First-principles data

Compound & Symmetry & Method & Remark & Result \\
\hline
Rb2LuGaBr5Cl & P1 & DFT-PBEsol & doubtful & unit-cell volume (10 atoms) 340.1 Å³ \\
tetragonal V2O5 & I4/mmm, tetragonal & r²SCAN+rVV10 & - & unit cell volume 1294 Å³; number of formula units Z 16 \\
GaAlP2 & Pmm2 & PET-MAD-S 1.6 (machine-learned potential) & - & conventional cell volume 244.6 Å³; number of formula units Z 3 \\
wurtzite BeO & - & PBE+D3(BJ) & - & cell volume 27.44 Å³; number of atoms in the cell 4 \\
PbAc4Te3 & I4/mmm & r²SCAN+rVV10 & - & cell volume 609.9 Å³; number of formula units Z 2; volume per atom 38.12 Å³ \\
orthorhombic HfSc2Pt2Ag3 & Amm2, orthorhombic & MACE-MPA-0 (machine-learned potential) & - & cell volume V 310.4 Å³; number of atoms in the cell 16; volume per atom 19.40 Å³ \\
orthorhombic InTe & Immm, orthorhombic & PBEsol+D3 & - & cell volume (8 atoms) 231.4 Å³ \\
trigonal RhCuAl & P-3m1, trigonal & SevenNet-0 (machine-learned potential) & - & unit-cell volume 79.13 Å³; number of formula units Z 2; volume per atom 13.19 Å³ \\
monoclinic InSn2TaO8 & C2/c, monoclinic & DFT-r2SCAN & - & cell volume V (Z = 4) 575.5 Å³ \\
orthorhombic CrB & - & r²SCAN+D3 & - & unit cell volume (Z = 4) 65.28 Å³ \\
hexagonal Ca2SSe & P-6m2, hexagonal & DFT-PBE & - & volume of the unit cell 121.7 Å³; number of formula units Z 1 \\
monoclinic MnOCl & P2_1/m, monoclinic & r²SCAN+rVV10 & - & unit-cell volume 98.28 Å³; number of formula units Z 2; volume per atom 16.38 Å³ \\
tetragonal zircon BiVO4 & I4_1/amd, tetragonal & DFT-PBEsol & - & unit cell volume (Z = 4) 341.5 Å³; volume per atom 14.23 Å³ \\
CuAl2-type FeGe2 & - & optB86b-vdW & - & cell volume (Z = 4) 169.2 Å³ \\
monoclinic MgVReO7 & P2_1, monoclinic & DFT-r2SCAN & - & unit cell volume 342.0 Å³; number of formula units Z 2; volume per atom 17.10 Å³ \\
β-InSe & P63/mmc & MACE-MPA-0+D3(BJ) (machine-learned potential) & - & unit cell volume (Z = 4) 242.8 Å³; volume per atom 30.35 Å³ \\
orthorhombic SrCa2PdAl3Ge2 & Amm2, orthorhombic & MACE-MPA-0 (machine-learned potential) & - & conventional cell volume (Z = 2) 391.6 Å³ \\
triclinic Pt4Te3I4 & P-1, triclinic & HSE06+D3 & - & volume of the unit cell 626.3 Å³; number of atoms in the cell 22; volume per atom 28.47 Å³ \\
orthorhombic Ag2HgSnS4 & Ama2, orthorhombic & DFT-PBEsol & - & unit-cell volume (Z = 4) 767.1 Å³ \\
orthorhombic CoB & Cmcm, orthorhombic & optB88-vdW & - & conventional cell volume 62.62 Å³; number of atoms in the cell 8; volume per atom 7.827 Å³ \\
rhombohedral Sr9Ca17SnO27 & R3m, rhombohedral & DFT-r2SCAN & - & cell volume V (hexagonal axes) 2427 Å³; number of atoms in the cell 162 \\
orthorhombic Pb5Ga6O14 & Cmc2_1, orthorhombic & DFT-r2SCAN & - & volume of the unit cell 1529 Å³; number of formula units Z 4; volume per atom 15.29 Å³ \\
rhombohedral BaNbP2 & R-3m, rhombohedral & r²SCAN+SOC & - & unit cell volume (hexagonal axes) 270.9 Å³; number of atoms in the cell 12 \\
monoclinic TeSe & C2, monoclinic & PBEsol+D3(BJ) & doubtful: it relaxed to a cell whose proportions differ from the given one's by over 8% & unit cell volume 313.7 Å³; number of atoms in the cell 12 \\
orthorhombic Ag4CuNCl2 & Immm, orthorhombic & AM05 & - & cell volume 310.0 Å³; number of atoms in the cell 16; volume per atom 19.38 Å³ \\
monoclinic PbBi2Te4 & C2/m, monoclinic & r²SCAN+rVV10 & - & volume of the conventional unit cell (14 atoms) 489.3 Å³ \\
orthorhombic Sr2AuGeSi2 & Fmmm, orthorhombic & DFT-r2SCAN & - & cell volume (Z = 8) 1154 Å³ \\
orthorhombic Y2CuGe & Amm2, orthorhombic & DFT-r2SCAN & - & unit cell volume 180.6 Å³; number of atoms in the cell 8; volume per atom 22.58 Å³ \\
tetragonal Ta2NbC3 & I4/mmm, tetragonal & DFT-PBEsol & - & unit-cell volume (12 atoms) 131.8 Å³; volume per atom 10.98 Å³ \\
monoclinic Ga5NSb4 & Cm, monoclinic & DFT-PBEsol & - & unit cell volume (Z = 2) 482.4 Å³ \\
BiNbO4 & C2/c & DFT-PBEsol & - & volume of the conventional unit cell 312.0 Å³; number of formula units Z 4; volume per atom 13.00 Å³ \\
scheelite-type NaIO4 & I41/a & revPBE & - & unit cell volume (Z = 4) 399.4 Å³ \\